At the PET-OMat-S+D3(BJ) (machine-learned potential) level, monoclinic WSnO5 (C2) shows a volume of the conventional unit cell of 339.8 Å³ and a number of atoms in the cell of 28.
At the r²SCAN+rVV10 level, monoclinic Pu2NpRb3Te6 (C2/m) shows a unit cell volume of 927.6 Å³ and a number of formula units Z of 2.
According to PBEsol+U, trigonal Ru2SrO6 (P-31m) has a unit cell volume (9 atoms) of 121.5 Å³ and a volume per atom of 13.50 Å³.
At the PET-OMat-S (machine-learned potential) level, Sc2Co3Ir3B4 (Cmmm) shows a volume of the unit cell (Z = 2) of 283.5 Å³.
At the r²SCAN level, cubic ReNbTi2 (F-43m) shows a volume of the unit cell (Z = 4) of 263.0 Å³.
According to PET-OMat-S (machine-learned potential), orthorhombic CdZn2Se3 (I212121) has a conventional cell volume (24 atoms) of 550.4 Å³ and a volume per atom of 22.93 Å³.
According to PET-OMat-S (machine-learned potential), FeTl3 (P42/mnm) has a unit-cell volume (Z = 4) of 396.5 Å³ and a volume per atom of 24.78 Å³.
At the PBE level, orthorhombic Rh4NiY (Cmmm) shows a cell volume V (12 atoms) of 197.5 Å³.
At the PBEsol level, hexagonal CuAuV4C2 (P-6m2) shows a unit-cell volume of 93.01 Å³ and a number of atoms in the cell of 8.
At the r²SCAN level, L12 Al3Ho shows a volume of the unit cell of 75.00 Å³ and a number of atoms in the cell of 4.
According to SevenNet-l3i5 (machine-learned potential), orthorhombic Bi4O4TeSe (Cmmm) has a conventional cell volume (Z = 2) of 399.6 Å³.
At the MACE-MPA-0 (machine-learned potential) level, monoclinic FeMn2CrHf2 (C2/m) shows a unit-cell volume of 174.0 Å³ and a number of atoms in the cell of 12.
At the PET-OMAD-S (machine-learned potential) level, orthorhombic Bi2La3S (Immm) shows a cell volume of 381.1 Å³ and a number of formula units Z of 2.
According to r²SCAN+SOC, tetragonal Mg2Ca7SrBa2 (I4mm) has a unit cell volume of 1052 Å³ and a number of atoms in the cell of 24.
At the LDA level, trigonal SnSi2C3 (P3m1) shows a volume of the conventional unit cell of 70.46 Å³ and a number of atoms in the cell of 6.
At the LDA level, GaTi2C MAX phase shows a cell volume V of 104.2 Å³ and a number of formula units Z of 2.
According to r²SCAN, tetragonal Ru3Sc5 (P4/mmm) has a conventional cell volume (8 atoms) of 151.3 Å³ and a volume per atom of 18.91 Å³.
At the PET-OMAD-S (machine-learned potential) level, tetragonal Hf2BaSrO6 (P4/mmm) shows a unit cell volume (10 atoms) of 140.3 Å³.
According to r²SCAN, tetragonal Mo5Nb3 (P4/mmm) has a unit cell volume (Z = 1) of 131.4 Å³.
According to MEAM (force field), trigonal Co2Fe (P-3m1) has a conventional cell volume of 34.10 Å³ and a number of formula units Z of 1.
According to r²SCAN, monoclinic NbKSe3 (P21) has a cell volume (10 atoms) of 283.5 Å³.
According to r²SCAN+rVV10, cubic Pd7CoY8Sb8 (F-43m) has a unit-cell volume of 2215 Å³ and a number of atoms in the cell of 96.
At the r²SCAN+rVV10 level, monoclinic RhGaCl6 (C2) shows a conventional cell volume (Z = 2) of 357.1 Å³.
At the PBEsol level, Rb2CuVS4 (Fddd) shows a cell volume V of 1648 Å³ and a number of formula units Z of 8.